Computed values

Task: estimate the WC result for cubic MgAgPdZn [F-43m, No. 216].
Answer: volume of the conventional unit cell (16 atoms) 245.7 Å³